First-principles data

Calculations on Ti$_2$NP (space group #160) with HSE06 hybrid DFT yield a volume of 11.9 Å3/atom.